With r2SCAN, we obtain for Sn on the Si site (SnSi) (site 2 of 2) in BeMgSi2As4 in I-4 (1/16 substitution) a lattice parameter along the a axis of 5.597 angstrom, a lattice parameter c of 10.91 angstrom, a mean distance between the dopant and its 4 nearest neighbours of 2.604 angstrom and a relative variation of the volume per atom of 0.977 %.
With r2SCAN, we obtain for Sb on the S site (SbS) in ZnHg2STe2 in I-4m2 (1/5 substitution) a lattice parameter along the a axis of 4.397 angstrom, a lattice parameter c of 18.81 angstrom, a mean distance between the dopant and its 4 nearest neighbours of 2.719 angstrom and a relative variation of the volume per atom of 1.546 %.
With PBEsol, we obtain for O on the N site (ON) (next to 3 Cr and 3 Ti) in CrMo2TiN4 in Cm (1/16 substitution) (remark: doubtful: the cells may differ in a second way, such as a distortion that only some of them made, so their differences needn't come from the stated change) a lattice parameter along the a axis of 4.869 angstrom, a b-axis lattice constant of 2.811 angstrom, a lattice parameter c of 10.89 angstrom, a mean distance between the dopant and its 6 nearest neighbours of 2.161 angstrom and a relative variation of the volume per atom of 0.029 %.
With HSE06, we obtain for AlInPAs in Pmm2 ([001] axis strained uniaxially by +0.75%) a lattice parameter along the a axis of 4.071 angstrom, a b-axis lattice constant of 4.083 angstrom, a lattice parameter c of 11.67 angstrom, a density of 4.240 g/cm3, a mean distance to the closest neighbouring atom of 2.484 angstrom and a minimum first-shell distance around As of 2.465 angstrom.